Computed values

alpha-Cr2SrO4(201) surface, Sr (out of SrO8) termination above 8 O (out of SrO8) and Sr2Cr8, from the bulk band edges by r2SCAN+U → conduction band minimum below the vacuum level 1.5 eV
BiCa2SbO6 (C2/m, No. 12) by PBEsol → lowest q = 0 optical phonon frequency ν_opt (minus sign if imaginary) 35.27 cm⁻¹, average high-frequency dielectric constant 5.089, directionally averaged long-wavelength refractive index 2.256
Cu2Rh5SiB2 (P4/mbm, No. 127) by r2SCAN → real dielectric function ε_1(633 nm) 1.4, absorptive part ε_2 of the complex permittivity for 633 nm light 17
ZnFeSiO4·H2O (Cc, No. 9) by r2SCAN+U → electron effective mass at 10° from [10−1] 0.42 m0, electron mass transverse to that direction 0.44 m0
manganese(III) metaphosphate (P-1, No. 2) by HSE06 → highest Mn on-site moment magnitude within atom-centered spheres 3.30 μB
CsAl(SO4)2 (P-3m1), electrons by HSE06+SOC → S at carrier concentration 1e+18 cm⁻³ and T = 300 K -407 uV/K, S at carrier concentration 1e+19 cm⁻³ and T = 300 K -216 uV/K, S at carrier concentration 1e+20 cm⁻³ and T = 300 K -70 uV/K
MgCu2SiS4 (Pmn21, No. 31), copper vacancy by r2SCAN with HSE06 band edges → (-/0) defect level above the top of the valence band 0.21 eV, (-/0) defect level below the bottom of the conduction band 2.85 eV
ScB2(11-20)/AlGa3N4(010) [wurtzite (11-20)] interface by r2SCAN+rVV10 → minimum atom–atom distance between film and substrate 1.64 angstrom, interface dipole potential 0.07 eV
BiOF(001)/MgO(100) interface by r2SCAN+rVV10 → W_sep 0.62 J m-2, minimum atom–atom distance between film and substrate 2.10 angstrom, interface dipole potential 0.09 eV
Al3Ga4P2As5 (Cm, No. 8), neutral arsenic vacancy (site 5 of 5), 42-atom cell by r2SCAN+D3(BJ)-ATM → net μ_spin per cell 1 μB, largest local spin magnetic moment μ_spin 0.139 μB
P4/nmm SrHBr(001) on P42/mnm SnO2(100) by r2SCAN+rVV10 with HSE06 band edges → valence band offset (SrHBr relative to SnO2) 2.01 eV, conduction band offset (SrHBr relative to SnO2) 3.93 eV
Li3SmSb2 (P-3m1), interstitial Sm, in the growth that favours it most by r2SCAN with HSE06 band edges (remark: further charges may be stable) → formation energy (E_F = E_g/2) 1.34 eV
OsRb2I2Br4 (Fmmm, No. 69) by r2SCAN+rVV10 → mean atoms-in-molecules (AIM) charge on Rb 0.85 e, mean atoms-in-molecules (AIM) charge on Os 0.98 e, mean atoms-in-molecules (AIM) charge on I -0.38 e, mean atoms-in-molecules (AIM) charge on Br -0.48 e
PuNaRbO3 (P21/m, No. 11) by r2SCAN → absolute local spin moment on Pu including SOC 3.21 μB
PdK2C2 (P-3m1, No. 164) by r2SCAN → low-frequency dielectric constant 10
Sn2NiY2 (C2/m, No. 12) by r2SCAN → relative change in magnetic moment per unit volumetric strain, (dM/M)/(dV/V) 0.04, bulk modulus 83.5 GPa
BiCaBaF (P4/nmm, No. 129) by LDA → ΔE_f -2.2 eV atom⁻¹
CsBiCo2Br8 (R-3) by r2SCAN+U+rVV10 → energy offset ΔE to the next same-spin valence band 0.00 eV
CuNiLa (P-6m2, No. 187) by r2SCAN (remark: metallic, and in good metals electrons carry most of the heat) → bulk modulus divided by modulus of rigidity 5.60, v_l 3.73 km s⁻¹, transverse sound velocity 1.42 km s⁻¹, Debye velocity 1.61 km s⁻¹, Debye temp. 177 K, amorphous limit of the lattice thermal conductivity 0.50 W/(m K)
Nb2InLuO8 (Cm, No. 8) by r2SCAN → CBM effective mass 1.47 m0
In3AsP2 (Cc, No. 9), at 600 K by r2SCAN+rVV10 → cubic force at classical thermal amplitudes (% of harmonic) 26, percent 4-phonon contribution to τ⁻¹ of heat-carrying phonons 38
K2ZrSi3O9 (P63/m), Tm on K's site by r2SCAN with HSE06 band edges (remark: further charges may be stable) → FWHM at 300 K of the luminescence from hole capture by a centre of charge +1 0.69 eV
crystalline NbTa/amorphous HfO2 interface, with 7 interfacial O atoms per nm² by r2SCAN with HSE06 band edges (remark: a learned potential made the glass; doubtful) → p-type SBH 3.754 eV
CsGaUO10P2 (P-1, No. 2) by r2SCAN → high-frequency relative permittivity 2.60, vibrational part of the static dielectric constant 3.83, optical refractive index 1.61, double refraction 0.101, R (below E_g) 0.055, α_el 21.7 Å³ per formula unit